cubic Pt3Cd7 (Im-3m, cubic) | r²SCAN | unit-cell volume 850.7 Å³ | number of atoms in the cell 40
wurtzite AlP (P63mc) | CHGNet 0.3.0+D3(BJ) (machine-learned potential) | unit-cell volume (4 atoms) 80.49 Å³